{"compound": "Co3NiSi8 (cobalt nickel silicide)", "space_group": "Cmmm, no. 65", "method": "r²SCAN", "cell volume V [Å³]": 301.7, "number of atoms in the cell": 24}
{"compound": "Mo4Al3Pt", "space_group": "Fmm2", "method": "r²SCAN", "cell volume V [Å³]": 487.3, "number of atoms in the cell": 32, "volume per atom [Å³]": 15.23}
{"compound": "MgZnO2 (magnesium zinc oxide)", "space_group": "P3m1, no. 156", "method": "PET-MAD-S 1.6+D3(BJ) (machine-learned potential)", "cell volume V [Å³]": 46.62, "number of atoms in the cell": 4}
{"compound": "CsAu2F3", "space_group": "Immm", "method": "LDA", "cell volume V [Å³]": 222.3, "number of atoms in the cell": 12}
{"compound": "TiSnSSe3", "space_group": "Cm, no. 8", "method": "optB86b-vdW", "cell volume V [Å³]": 286.0, "number of atoms in the cell": 12, "volume per atom [Å³]": 23.83}
{"compound": "MgCdTe2 (magnesium cadmium telluride)", "space_group": "P3m1, no. 156", "method": "r2SCAN+rVV10", "cell volume V (4 atoms) [Å³]": 136.1, "volume per atom [Å³]": 34.03}
{"compound": "Ag5Nb8O24 (silver niobium oxide)", "space_group": "P2/m, no. 10", "method": "r²SCAN", "cell volume V (Z = 1) [Å³]": 566.8}
{"compound": "RaBiO3", "space_group": "Pm-3m", "method": "r²SCAN", "cell volume V [Å³]": 85.55, "number of atoms in the cell": 5, "volume per atom [Å³]": 17.11}
{"compound": "Ga5Ge", "space_group": "Cmmm", "method": "r²SCAN", "cell volume V [Å³]": 217.8, "number of formula units Z": 2, "volume per atom [Å³]": 18.15}
{"compound": "WMo2Ni", "space_group": "P4/mmm", "method": "GGA-PBEsol", "cell volume V (4 atoms) [Å³]": 56.58, "volume per atom [Å³]": 14.15}
{"compound": "RbAgBr2 (rubidium silver bromide)", "space_group": "R-3m, no. 166", "method": "r²SCAN", "cell volume V (hexagonal axes, 12 atoms) [Å³]": 375.4}
{"compound": "NaFeO2", "space_group": "Pna21", "method": "LAK", "cell volume V (Z = 4) [Å³]": 217.1}
{"compound": "LaRu2BiO6 (lanthanum ruthenium bismuth oxide)", "space_group": "R32, no. 155", "method": "PET-OMat-S (machine-learned potential)", "cell volume V (hexagonal axes, 30 atoms) [Å³]": 372.8, "volume per atom [Å³]": 12.43}
{"compound": "Fe3Se3S", "space_group": "R-3m, no. 166", "method": "r²SCAN", "cell volume V (hexagonal axes) [Å³]": 810.0, "number of formula units Z": 6}
{"compound": "VFe2", "space_group": "I4/mmm", "method": "MACE-MPA-0 (machine-learned potential)", "cell volume V (6 atoms) [Å³]": 72.73, "volume per atom [Å³]": 12.12}
{"compound": "LiVO2", "space_group": "Fd-3m", "method": "r²SCAN", "cell volume V [Å³]": 556.2, "number of atoms in the cell": 64}
{"compound": "Mn3Zn2Ga", "space_group": "P-3m1", "method": "r²SCAN", "cell volume V [Å³]": 84.96, "number of formula units Z": 1}
{"compound": "intermetallic Fe2Pt3Ni3", "space_group": "P4mm, no. 99", "method": "EAM (force field)", "cell volume V [Å³]": 97.66, "number of atoms in the cell": 8}
{"compound": "Si5C3Ge2", "space_group": "I-4m2, no. 119", "method": "GFN1-xTB (tight binding)", "cell volume V (Z = 2) [Å³]": 302.5}
{"compound": "intermetallic LaPt4Bi12", "space_group": "Im-3, no. 204", "method": "r2SCAN+rVV10", "cell volume V (Z = 2) [Å³]": 976.1}
{"compound": "Rb2Pd3Te4", "space_group": "Fddd", "method": "MACE-MPA-0 (machine-learned potential)", "cell volume V (Z = 8) [Å³]": 2301}
{"compound": "CsSnSb (cesium tin antimonide)", "space_group": "P3m1, no. 156", "method": "TM", "cell volume V [Å³]": 120.2, "number of atoms in the cell": 3}
{"compound": "YAu2Ga3", "space_group": "P6/mmm", "method": "r²SCAN", "cell volume V [Å³]": 112.4, "number of atoms in the cell": 6}
{"compound": "Ag2ZrF6 (silver zirconium fluoride)", "space_group": "P-31m, no. 162", "method": "r2SCAN+D3(BJ)-ATM", "cell volume V [Å³]": 139.7, "number of formula units Z": 1}
{"compound": "intermetallic Ir2CuAl", "space_group": "P4/mmm, no. 123", "method": "r²SCAN", "cell volume V [Å³]": 52.61, "number of atoms in the cell": 4}
{"compound": "intermetallic La3GdCd12", "space_group": "P-6m2, no. 187", "method": "r²SCAN", "cell volume V (Z = 1) [Å³]": 406.5}
{"compound": "Sc2Pt12Ge7 (scandium platinum germanide)", "space_group": "P-6, no. 174", "method": "r²SCAN", "cell volume V (Z = 1) [Å³]": 344.6}
{"compound": "CaMgSi (calcium magnesium silicide)", "space_group": "Pnma, no. 62", "method": "LAK", "cell volume V (12 atoms) [Å³]": 270.6}
{"compound": "Na5BaI7 (sodium barium iodide)", "space_group": "Cmcm, no. 63", "method": "r2SCAN+rVV10", "cell volume V (52 atoms) [Å³]": 1838, "volume per atom [Å³]": 35.35}
{"compound": "HfZrTi2O8", "space_group": "Pm", "method": "SevenNet-0 (machine-learned potential)", "cell volume V [Å³]": 134.4, "number of atoms in the cell": 12}
{"compound": "Li2CoOS", "space_group": "Imm2", "method": "r²SCAN", "cell volume V (Z = 8) [Å³]": 462.4}
{"compound": "TeSbI", "space_group": "P2_1/m, no. 11", "method": "rVV10", "cell volume V [Å³]": 227.1, "number of formula units Z": 2}